* magnesium thorium oxide MgThO$_{3}$ (Pnma): r²SCAN (remark: without LO-TO splitting) highest zone-center phonon 591 cm⁻¹
* wurtzite boron phosphide, -2.4% biaxial strain in the (11-20) plane: PBEsol on HSE06 bands with spin–orbit coupling hole mobility at 300 K (mean over directions) 3845 cm²/(V s), hole mobility at 300 K (in the strained plane, on average) 4268 cm²/(V s); vs measured: unstrained BP (sphalerite, F-43m): hole mobility = 70 cm²/(V s) (300 K, low-temperature form)
* KAsSe2 (Cc): r²SCAN density 3.49 g/cm³, energy above competing phases 27 meV/atom, cohesive energy 2.89 eV/atom
* AlCrWO6 (P42nm): r²SCAN+U magnetic moment 0.00 μB per atom
* zirconium tin sulfide ZrSn$_{3}$S$_{8}$ (R$\bar{3}$m): B3LYP theoretical band gap 1.84 eV
* Zr3NbN4 (Cmmm): r²SCAN theoretical band gap 0.00 eV
* niobium palladium arsenide Nb$_{5}$Pd$_{4}$As$_{4}$ (I4/m): r²SCAN density 9.39 g/cm³, energy above competing phases 77 meV/atom, cohesive energy 5.19 eV/atom, states at Fermi level 0.41 per eV per atom
* palladium arsenide Pd$_{5}$As (C2/m): r²SCAN width of the hyperbolic range of photon energy 0.00 eV, chroma C* 5, lightness L* 82, redness a* 0.00, yellowness b* 5, least plasma energy over polarisations 3.38 eV
* FeGaCl6 (R3), sheet, 2 layers: rev-vdW-DF2 (remark: doubtful: the run may have ended in a false, metastable or unconverged electronic or spin state) cleavage energy 0.23 J/m²
* lithium trifluoroberyllate (R$\bar{3}$): HSE06 theoretical least direct gap 10.06 eV
* mercury aluminum sulfide HgAlS$_{2}$ (C2/m): a fit to the RPA's screening (on r²SCAN's bands) inverse range of the screening 1.23 Å⁻¹
* iron tin fluoride FeSnF$_{5}$ (P$\bar{1}$): PBE density 3.83 g/cm³, energy above competing phases 10 meV/atom, cohesive energy 4.20 eV/atom
* B3O4F (Cmc21): r²SCAN formation energy -2.56 eV per atom
* boron oxide (Cm): r²SCAN+rVV10 shear modulus 43.1 GPa, Young's modulus 104 GPa; vs measured: B2O3 (amorphous): Young's modulus = 17.4 GPa (293 K); B2O3 (amorphous, glass): shear modulus = 6.55 GPa (298 K)
* ordered Cd$_{0.5}$Hg$_{0.5}$S (Cm): PBE (remark: doubtful: it includes the strain energy of another functional's geometry) energy of mixing from CdS and HgS in the P63mc structure 3.045 meV/atom
* BInP$_{2}$ (P$\bar{4}$m2): MS2 hole mass (harmonic mean over directions) 0.256 m_e
* Na4HI3 (Pm-3m): MS2 formation energy -1.05 eV per atom
* thallium manganese selenide Tl$_{2}$Mn$_{3}$Se$_{4}$ (Ibam): r²SCAN theoretical band gap 1.66 eV
* SnO (Pmn21), sheet, 1 layer: PET-OMAD-S+D3(BJ) (machine-learned potential) cleavage energy 0.60 J/m²
* double perovskite barium magnesium tungstate: PBEsol lowest optical phonon at the zone centre (negative if imaginary) 118.6 cm⁻¹, mean lattice thermal conductivity at 300 K 6.303 W/(m K), mean lattice thermal conductivity at 300 K with a single isotope of each element 6.367 W/(m K)
* Mo2Mn4ZnAl (R-3m): PBE density 8.18 g/cm³, energy above competing phases 97 meV/atom, cohesive energy 4.12 eV/atom, states at Fermi level 0.69 per eV per atom
* RbSr(CO$_{3}$)F (P$\bar{6}$m2): r²SCAN largest coupling of a longitudinal thickness vibration 0.1 %, largest longitudinal piezoelectric strain coefficient 1.1 pC/N, largest longitudinal piezoelectric stress coefficient 0.06 C/m², largest longitudinal piezoelectric voltage coefficient 15.6 mV m/N, hydrostatic piezoelectric coefficient 0.0 pC/N, largest piezoelectric shear coefficient 2.1 pC/N
* KNi3GaS2 (R-3m): r²SCAN density 4.18 g/cm³, energy above competing phases 120 meV/atom, cohesive energy 3.96 eV/atom, states at Fermi level 0.09 per eV per atom
* ordered W$_{0.4}$Mo$_{0.6}$S$_{0.6}$Se$_{1.4}$ (Cm), 2D sheet, 2 layers: rVV10 cleavage energy 0.47 J/m²
* zinc-blende cadmium telluride, -1.5% biaxial strain in the (110) plane, other dimensions held: r²SCAN+D4 theoretical band gap 1.26 eV; vs measured: unstrained CdTe (zincblende, F-43m): band gap = 1.56 eV (300 K)
* HgXe (Pm$\bar{3}$m): a fit to the RPA's screening (on r²SCAN's bands) inverse range of the screening 1.12 Å⁻¹
* cesium pyrosulfate (P1): PBEsol theoretical least direct gap 5.13 eV
* rubidium calcium chloride (P4/mmm): r²SCAN+rVV10 density 2.73 g/cm³, energy above competing phases 85 meV/atom, cohesive energy 3.96 eV/atom
* cubic SrF2 (Fm-3m), at 3 GPa: PBEsol lattice constant a 5.685 Å, density 4.540 g/cm³, mean distance to the nearest neighbour 2.462 Å, shortest distance from F to its first shell of neighbours 2.462 Å, longest distance from F to its first shell of neighbours 2.462 Å, change in volume -3.701 %; vs measured: SrF2 (Fm-3m) at ambient pressure: a = 5.78 Å; SrF2 (fluorite, Fm-3m) at ambient pressure: density = 4.24 g/cm³
* rubidium silver selenide RbAgSe (P4/nmm): r²SCAN density 5.33 g/cm³, energy above competing phases 15 meV/atom, cohesive energy 2.83 eV/atom
* TaMo$_{2}$CN$_{2}$ (P$\bar{6}$m2): PET-MAD-S 1.6 (machine-learned potential) bulk modulus 286 GPa
* BaZn$_{2}$Al$_{2}$ intermetallic (I4/mmm): r²SCAN density 4.82 g/cm³, energy above competing phases 0 meV/atom, cohesive energy 2.71 eV/atom, states at Fermi level 0.39 per eV per atom